Within r2SCAN, La₄Mn₃RuSi₄ [P4̄m2, tetragonal] is found to have a N(EF) of 0.54 per eV per atom.

CoIr3 [P-6m2] was studied in r2SCAN, where its N(EF) equals 0.91 per eV per atom.

Within r2SCAN, V₄Mo₃Cr₂ [C2/m, monoclinic] is found to have a N(EF) of 0.67 per eV per atom.

Within r2SCAN, Sc₂FeSi₂ [C2/m, monoclinic] is found to have a N(EF) of 0.39 per eV per atom.

Within r2SCAN, LaRuAsN [P4/nmm, tetragonal] is found to have a N(EF) of 0.31 per eV per atom.

Within r2SCAN, TaMnB₂ [Pnma, orthorhombic] is found to have a N(EF) of 0.36 per eV per atom.

SrCu₄Sn₂ [I4/mcm, tetragonal] was studied in r2SCAN, where its N(EF) equals 0.29 per eV per atom.

Within r2SCAN, PrMnSi₂ [Cmcm, orthorhombic] is found to have a N(EF) of 0.32 per eV per atom.

MoFe6Al5 [Immm] was studied in r2SCAN, where its N(EF) equals 0.56 per eV per atom.

Within r2SCAN, HfPd₁₂In₃ [P4/mmm, tetragonal] is found to have a N(EF) of 0.56 per eV per atom.

CsAg4Mn3Cl12 [R32] was studied in r²SCAN+U+rVV10, where its N(EF) equals 0.46 per eV per atom.

Sr₇Al₄Sn₉ [Fmm2, orthorhombic] was studied in r2SCAN, where its N(EF) equals 0.35 per eV per atom.

VNi₂P₂ [P3̄m1, trigonal] was studied in r2SCAN, where its N(EF) equals 0.73 per eV per atom.

Within r2SCAN, YIr₂Sn₂ [P4/nmm, tetragonal] is found to have a N(EF) of 0.51 per eV per atom.

La6MgFe2 [Immm] was studied in r2SCAN, where its N(EF) equals 0.86 per eV per atom.

Within r2SCAN, ScAgZnIn [F4̄3m, cubic] is found to have a N(EF) of 0.31 per eV per atom.